Simulation summary

Q: What does r2SCAN give for an isolated Hf impurity in manganese cobalt germanide MnCoGe in P3m1, No. 156 (remark: it replaces Mn)?
A: The dissolution enthalpy under solute-saturated conditions is 0.75 eV and the volume change is 6.8 Å³ per solute atom.

Task: estimate the r2SCAN result for an isolated Mn impurity in calcium silver germanide CaAg2Ge2 in I4/mmm, No. 139 (remark: it replaces Ag).
Answer: dissolution enthalpy under solute-saturated conditions 0.04 eV, volume change -2.7 Å³ per solute atom and magnetic moment m of the solute 3.9 μB

Task: estimate the r2SCAN result for a dilute Y solute in Mn3Sn2 in Pnma (remark: it replaces Mn).
Answer: dissolution enthalpy under solute-saturated conditions 1.76 eV, volume change 26.3 Å³ per solute atom and magnetic moment m of the solute -0.1 μB

Task: estimate the r²SCAN+rVV10 result for a dilute Ir solute in 3R-NbSe2 in R3m (remark: it replaces Nb).
Answer: dissolution enthalpy under solute-saturated conditions 0.11 eV and volume change -7.6 Å³ per solute atom

Task: estimate the r2SCAN result for a dilute Sc solute in Hf2InC MAX phase in P63/mmc (remark: it replaces Hf).
Answer: dissolution enthalpy under solute-saturated conditions 0.38 eV and volume change 2.7 Å³ per solute atom

Task: estimate the r²SCAN+rVV10 result for a dilute Ir solute in Pt2Te3 in R-3m (remark: it replaces Pt).
Answer: dissolution enthalpy under solute-saturated conditions 0.03 eV and volume change -2.2 Å³ per solute atom

Task: estimate the r2SCAN result for a dilute B substitutional on Ge (BGe) in zirconium manganese germanide ZrMn6Ge6 in P6/mmm, No. 191.
Answer: dissolution enthalpy under solute-saturated conditions 1.87 eV and volume change -9.8 Å³ per solute atom

Q: What does r2SCAN give for an isolated Mn impurity in Co-Ru compound Co3Ru in P-6m2, No. 187 (remark: it replaces Ru)?
A: The dissolution enthalpy under solute-saturated conditions is 0.15 eV, the volume change is -1.3 Å³ per solute atom and the magnetic moment m of the solute is 3.1 μB.